{"compound": "Si2CGe", "space_group": "R3m", "method": "GFN1-xTB (tight binding)", "unit cell volume (hexagonal axes) [Å³]": 199.0, "number of atoms in the cell": 12, "volume per atom [Å³]": 16.59}
{"compound": "rhombohedral TiHf2N2", "space_group": "R3m", "method": "SevenNet-0 (machine-learned potential)", "unit cell volume (hexagonal axes) [Å³]": 199.0, "number of formula units Z": 3}